DFT results

| Formula | Space group | System | Functional | Remark | Result |
|---|---|---|---|---|---|
| C11H11NO4S | P-1, triclinic | - | r2SCAN+rVV10 | - | ⟨V_Bader⟩(C) 9.8 Å3; ⟨V_Bader⟩(H) 6.2 Å3; ⟨V_Bader⟩(O) 17.1 Å3; ⟨V_Bader⟩(N) 11.6 Å3; ⟨V_Bader⟩(S) 5.5 Å3 |
| Ge3O4 | P21/c, monoclinic | - | MACE-MPA-0 (machine-learned potential) | doubtful: it includes the strain energy of another functional's geometry | E_f -1.53 eV atom⁻¹ |
| Mg5Ni6Si | Immm, orthorhombic | - | DFT (r2SCAN) | - | optical reflectivity R at 450 nm 46 %; optical reflectivity R at 550 nm 48 %; optical reflectivity R at 633 nm 55 %; optical reflectivity R at 650 nm 56 % |
| Hf4TaN4 | I4/m | (100) surface, 14.0 Å film | MACE-MPA-0 (machine-learned potential) | - | specific surface energy 1.90 J/m2 |
| La3Ga3Al2SnO14 | P321, trigonal | - | DFT (r2SCAN) | - | m* of holes parallel to the (001) plane 4.0 m₀; c-axis hole effective mass 7.8 m₀ |
| TaNbCu3Al3 | P4mm | - | HSEsol | - | incompressibility 150 GPa |
| YAgAuZn | F-43m, cubic | - | DFT (r2SCAN) | - | DOS at the Fermi level (SOC included) 0.51 per eV per atom |
| Sc2Mg3Ag3 | R3m, rhombohedral | - | DFT (r2SCAN) | - | Fermi-level DOS projected onto Sc 3d orbitals (per eV per Sc atom) 1.67; Fermi-level DOS projected onto Ag 4d orbitals (per eV per Ag atom) 0.063 |
| Ia-3 Sc2O3(100) on Aea2 Si2CN4(100) | - | - | r2SCAN+rVV10 with HSE06 band edges | - | barrier height for holes going from Sc2O3 to Si2CN4 -0.914 eV; barrier height for electrons going from Si2CN4 to Sc2O3 -0.997 eV |
| CaGaAlS4 | Cmcm, orthorhombic | - | r2SCAN + SOC | - | spin splitting ΔEVB 0.00 meV; k-linear spin-splitting coefficient of the valence band 0.00 eV Å; energy separation of the spin-split conduction bands 0.00 meV; CB spin-splitting coefficient α 0.00 eV Å |
| Mo2AlC | R3m, rhombohedral | - | DFT (r2SCAN) | - | intrinsic resistivity at 300 K 16.0 μΩ-cm |
| Li2MnN2 | P-3m1, trigonal | - | DFT (r2SCAN) | - | Li-site Vzz 0.139 ×10²¹ V/m²; (Vxx − Vyy)/Vzz at the Li site 0.03; magnitude of CQ(Li) 0.135 MHz; highest-frequency Li NQR line 0.067 MHz; Mn-site Vzz -0.22 ×10²¹ V/m²; (Vxx − Vyy)/Vzz at the Mn site 0.01 |